DFT results

Y2ScFe9 in R-3m, #166 by PBEsol+DMFT => electronic heat capacity coefficient 309.4 mJ/(mol K²)
TiNb5Ga2C2 in Amm2, #38 by PBEsol+DMFT => electronic heat capacity coefficient 12.79 mJ/(mol K²)
PtNi2Cu3 in P3m1, (11-20) surface, 3.9 Å film by PBEsol+DMFT => electronic heat capacity coefficient 50.928 mJ/(mol K²)
NbVTe4 in P-3m1, 1 + 1 superlattice by PBEsol+DMFT => electronic heat capacity coefficient 19.962 mJ/(mol K²)
TaNbV2C3 in R3m by PBEsol+DMFT => electronic heat capacity coefficient 9.023 mJ/(mol K²)
body-centered cubic Pd by PBEsol+DMFT => electronic heat capacity coefficient 3.567 mJ/(mol K²) [experimental value: Pd (Fm-3m): Sommerfeld coefficient = 9.42 mJ/(mol K²) (low-temperature calorimetry)]
Ti2CB in P-3m1, #164 by PBEsol+DMFT => electronic heat capacity coefficient 3.052 mJ/(mol K²)
PdNiAu6 in I4/mmm by PBEsol+DMFT => electronic heat capacity coefficient 13.136 mJ/(mol K²)